DFT (r2SCAN) predicts that HfSnTiN3 [I4mm] has a density of 9.152 g/cc, a mean nearest-neighbor separation of 2.205 angstrom, an a-axis length of 3.151 angstrom, a lattice constant c of 14.15 angstrom and a mean bond length between the Sn site and its 6 nearest neighbours of 2.273 angstrom.

SevenNet-l3i5 (machine-learned potential) predicts that LiCrPBr [P3m1, #156] (+4.5% (0001) biaxial strain) has a strain energy of 23.67 meV/atom and a mean in-plane stress σ_∥ (positive = tensile) of 4.278 GPa.

DFT (r2SCAN) gives Zr10Sb7 [P-31m, #162] (non-spin-polarized) a density of 7.70 g/cc, a cohesive energy E_c of 5.23 eV per atom and a DOS at E_F of 0.60 per eV per atom.

hybrid DFT (HSE06) predicts that BAs [P-6m2, #187] has a calculated bandgap energy of 0.9 eV. When BAs (cubic, F-43m) is measured, the band gap is 1.81 eV.

DFT-PBE predicts that MnNi2Pt [P4/mmm] has an E_f of -0.2 eV per atom.

HSE06@PBE predicts that an atomically thin sheet of CdCl2 has a calculated lowest direct band-gap energy E_dir of 5.309 eV.

DFT-PBE gives B2 RuSi a density of 8.47 g/cc, a formation energy with respect to competing phases of 7 meV/atom, a cohesive energy E_c of 6.29 eV per atom and a DOS at E_F of 0.14 per eV per atom. When it is measured, the density is 8.5 g/cm³ (β, B2).

DFT-PBEsol gives SrHgSbH [P-3m1] a density of 7.40 g/cc and a DOS at E_F of 0.00 per eV per atom.

DFT (r2SCAN) gives Ag3F8 [P21/c] a density of 5.27 g/cc, a formation energy with respect to competing phases of 32 meV/atom and a cohesive energy E_c of 2.61 eV per atom.

hybrid DFT (HSE06) predicts that Ba2B3S6Br [P-6, #174] has a calculated bandgap energy of 3.4 eV.

DFT-PBE predicts that AgBiS2 [R-3m] has a density of 7.00 g/cc, a formation energy with respect to competing phases of 23 meV/atom and a cohesive energy E_c of 3.03 eV per atom. In experiments on AgBiS2 (matildite, P-3m1), the density is 6.9 g/cm³.

DFT (r2SCAN) gives ordered Zr0.5Ti0.5Co [Fm-3m, #225] a maximum on-site magnetic moment of 1.47 μB, a saturation magnetic polarisation J_s of 0.36 T and an unsigned degree of spin polarisation at E_F of 54 %.

DFT-PBEsol gives ordered In0.75Al0.25P [Cm, #8] (remark: doubtful: it includes the strain energy of another functional's geometry) an E_f of -0.3 eV per atom.

DFT (r2SCAN) predicts that Li6MgHfO6 [R3, #146] has a density of 4.28 g/cc, a formation energy with respect to competing phases of 53 meV/atom and a cohesive energy E_c of 4.99 eV per atom.

DFT (LDA) predicts that rock-salt ZnO [Fm-3m, #225] (at 3 GPa) has a reciprocal of the direction-averaged inverse hole effective mass of 0.730 m₀. As measured, ZnO (wurtzite, P63mc) at ambient pressure has a hole mass of 0.59 m_e (single value).

PW91 gives Cr3GaO [Pm-3m, #221] a calculated bandgap energy of 0.0 eV.

RPBE gives ordered AlP0.5As0.5 [P-4m2, #115] (+4.5% (001) biaxial strain) a calculated bandgap energy of 1.2 eV.

DFT (r2SCAN) predicts that MgNiZn2 [Fm-3m, #225] has a density of 6.52 g/cc, a cohesive energy E_c of 2.46 eV per atom and a DOS at E_F of 0.34 per eV per atom.

DFT-PBE gives Rb2Au2Si [Fd-3m] a volume per atom of 35 Å3/atom.

DFT-PBEsol gives CaC2-type LaC2 (remark: without LO-TO splitting) a top zone-centre optical mode of 1650 cm^-1.

HSE06@PBE gives the orthorhombic ZnGeN2 (010) surface (9.7 Å thick) a calculated lowest direct band-gap energy E_dir of 2.821 eV. In experiments on ZnGeN2 (Pna21), the band gap is 3.4 eV (vapor-liquid-solid grown, photoluminescence).

hybrid DFT (HSE06) predicts that TlCuBr4 [P4/m, #83] has a calculated bandgap energy of 0.4 eV.

PET-MAD-S 1.6 (machine-learned potential) predicts that InYAl2N4 [I-4] has a wavenumber of the lowest-lying optical phonon at the Brillouin zone centre (negative if imaginary) of 167.5 cm^-1, a direction-averaged lattice contribution to the thermal conductivity at room temperature of 20.85 W m-1 K-1, a lattice thermal conductivity κ_⊥ (normal to c) at room temperature of 22.31 W m-1 K-1, a phonon thermal conductivity along the c-axis at room temperature of 17.95 W m-1 K-1 and an orientation-averaged phonon thermal conductivity at room temperature for isotopically pure material of 20.89 W m-1 K-1.

r2SCANh predicts that BaSrScOsO6 [F-43m, #216] has an E_f of -2.8 eV per atom.